DFT results

Q: What does r²SCAN give for CaMg$_{4}$Zn$_{2}$ (space group R$\bar{3}$m, #166)?
A: The colour CIELAB (L*) is 89, the colour CIELAB (a*) is 0.00, the colour CIELAB (b*) is 3 and the colour CIELAB (C*) is 3.

Q: What does r²SCAN give for Sc$_{3}$Ir$_{2}$Si$_{4}$ (space group C2/m, #12)?
A: The colour CIELAB (L*) is 75, the colour CIELAB (a*) is 0.00, the colour CIELAB (b*) is 2 and the colour CIELAB (C*) is 2.

Q: What does r²SCAN give for L12 Pt$_{3}$Pb?
A: The colour CIELAB (L*) is 85, the colour CIELAB (a*) is -7, the colour CIELAB (b*) is 2 and the colour CIELAB (C*) is 7.

Task: estimate the r²SCAN result for Ca$_{5}$Pd$_{6}$Ag (space group Immm, #71).
Answer: colour CIELAB (L*) 81, colour CIELAB (a*) -2, colour CIELAB (b*) 19 and colour CIELAB (C*) 19

Q: What does r²SCAN give for ScPd2Ga2 (space group Pmmn)?
A: The colour CIELAB (L*) is 77, the colour CIELAB (a*) is 0.00, the colour CIELAB (b*) is 9 and the colour CIELAB (C*) is 9.

Task: estimate the r²SCAN result for Zr$_{4}$PtN$_{2}$ (space group Cmcm, #63).
Answer: colour CIELAB (L*) 76, colour CIELAB (a*) 0.00, colour CIELAB (b*) 7 and colour CIELAB (C*) 7

Task: estimate the r²SCAN result for La6Ru2IrAu (space group R3).
Answer: colour CIELAB (L*) 77, colour CIELAB (a*) -1, colour CIELAB (b*) 1 and colour CIELAB (C*) 1

Task: estimate the r²SCAN result for Sc2Mg3Zr2 (space group Cmmm).
Answer: colour CIELAB (L*) 86, colour CIELAB (a*) 1, colour CIELAB (b*) 0.00 and colour CIELAB (C*) 1

Q: What does r²SCAN give for Y$_{3}$Mg$_{2}$RhPt$_{2}$Zn (space group Amm2, #38)?
A: The colour CIELAB (L*) is 75, the colour CIELAB (a*) is 10, the colour CIELAB (b*) is 3 and the colour CIELAB (C*) is 11.

Q: What does r²SCAN give for ZnInGa (space group C2/m, #12)?
A: The colour CIELAB (L*) is 94, the colour CIELAB (a*) is 0.00, the colour CIELAB (b*) is 0.00 and the colour CIELAB (C*) is 1.

Task: estimate the r²SCAN result for CaNi$_{4}$Ga$_{2}$ (space group P4$_{2}$/mnm, #136).
Answer: colour CIELAB (L*) 82, colour CIELAB (a*) 0.00, colour CIELAB (b*) 7 and colour CIELAB (C*) 7

Task: estimate the r²SCAN result for Y$_{6}$ZnSe$_{3}$S$_{2}$ (space group C2/m, #12).
Answer: colour CIELAB (L*) 67, colour CIELAB (a*) 2, colour CIELAB (b*) 12 and colour CIELAB (C*) 13

Q: What does r²SCAN give for CaRhIrGe$_{2}$ (space group I$\bar{4}$m2, #119)?
A: The colour CIELAB (L*) is 73, the colour CIELAB (a*) is 0.00, the colour CIELAB (b*) is 7 and the colour CIELAB (C*) is 7.

Q: What does r²SCAN give for WAlGe (space group Fdd2, #43)?
A: The colour CIELAB (L*) is 74, the colour CIELAB (a*) is 2, the colour CIELAB (b*) is 1 and the colour CIELAB (C*) is 2.

Task: estimate the r²SCAN result for Y$_{2}$Ni$_{6}$B (space group Fm$\bar{3}$m, #225).
Answer: colour CIELAB (L*) 80, colour CIELAB (a*) -3, colour CIELAB (b*) 5 and colour CIELAB (C*) 6

Task: estimate the r²SCAN result for Y$_{2}$Cu$_{5}$Ga$_{5}$ (space group Pmmm, #47).
Answer: colour CIELAB (L*) 79, colour CIELAB (a*) 4, colour CIELAB (b*) 3 and colour CIELAB (C*) 5

Task: estimate the r²SCAN result for Mg$_{3}$HfRh$_{4}$ (space group R$\bar{3}$m, #166).
Answer: colour CIELAB (L*) 77, colour CIELAB (a*) 4, colour CIELAB (b*) 3 and colour CIELAB (C*) 5

Task: estimate the r²SCAN result for Y$_{2}$Ir$_{2}$Zn (space group C2/c, #15).
Answer: colour CIELAB (L*) 75, colour CIELAB (a*) 1, colour CIELAB (b*) 1 and colour CIELAB (C*) 1

Task: estimate the r²SCAN result for BiO2 (space group P42/mnm).
Answer: colour CIELAB (L*) 43, colour CIELAB (a*) -5, colour CIELAB (b*) -17 and colour CIELAB (C*) 18

Q: What does r²SCAN give for AlZr$_{4}$Se$_{8}$ (space group F$\bar{4}$3m, #216)?
A: The colour CIELAB (L*) is 64, the colour CIELAB (a*) is -6, the colour CIELAB (b*) is -5 and the colour CIELAB (C*) is 8.

Q: What does r²SCAN give for Ca$_{2}$MgAg (space group P4/mmm, #123)?
A: The colour CIELAB (L*) is 81, the colour CIELAB (a*) is 7, the colour CIELAB (b*) is 1 and the colour CIELAB (C*) is 7.

Q: What does r²SCAN+rVV10 give for Ra$_{3}$Mg$_{2}$As$_{4}$ (space group C2/m, #12)?
A: The colour CIELAB (L*) is 64, the colour CIELAB (a*) is -2, the colour CIELAB (b*) is -4 and the colour CIELAB (C*) is 4.

Task: estimate the r²SCAN result for TaRu$_{2}$Zn (space group P4/mmm, #123).
Answer: colour CIELAB (L*) 78, colour CIELAB (a*) -2, colour CIELAB (b*) -6 and colour CIELAB (C*) 7

Q: What does r²SCAN+U give for Cu$_{3}$MgCo$_{4}$O$_{12}$ (space group Im$\bar{3}$, #204)?
A: The colour CIELAB (L*) is 66, the colour CIELAB (a*) is -5, the colour CIELAB (b*) is 2 and the colour CIELAB (C*) is 5.

Task: estimate the r²SCAN result for YMgNiCu (space group F$\bar{4}$3m, #216).
Answer: colour CIELAB (L*) 84, colour CIELAB (a*) -10, colour CIELAB (b*) 19 and colour CIELAB (C*) 22

Q: What does r²SCAN give for Mg4Cu3Au (space group P4/mmm)?
A: The colour CIELAB (L*) is 92, the colour CIELAB (a*) is -3, the colour CIELAB (b*) is -1 and the colour CIELAB (C*) is 3.

Task: estimate the r²SCAN result for Pd$_{4}$Au$_{3}$Bi (space group I4/mmm, #139).
Answer: colour CIELAB (L*) 82, colour CIELAB (a*) -1, colour CIELAB (b*) 6 and colour CIELAB (C*) 6

Task: estimate the r²SCAN+rVV10 result for Sr$_{2}$In$_{3}$Bi$_{2}$ (space group C2/m, #12).
Answer: colour CIELAB (L*) 79, colour CIELAB (a*) 2, colour CIELAB (b*) -1 and colour CIELAB (C*) 2

Q: What does r²SCAN give for Al$_3$Pd$_2$Sm (space group P6/mmm)?
A: The colour CIELAB (L*) is 69, the colour CIELAB (a*) is 9, the colour CIELAB (b*) is -2 and the colour CIELAB (C*) is 9.

Task: estimate the r²SCAN result for Mg$_{2}$RhZn$_{3}$ (space group R$\bar{3}$m, #166).
Answer: colour CIELAB (L*) 78, colour CIELAB (a*) 1, colour CIELAB (b*) 1 and colour CIELAB (C*) 2

Task: estimate the r²SCAN result for BaZn$_{2}$Ga (space group Amm2, #38).
Answer: colour CIELAB (L*) 77, colour CIELAB (a*) 2, colour CIELAB (b*) -2 and colour CIELAB (C*) 3

Task: estimate the r²SCAN result for MgInSi (space group P21/m).
Answer: colour CIELAB (L*) 79, colour CIELAB (a*) 3, colour CIELAB (b*) -2 and colour CIELAB (C*) 4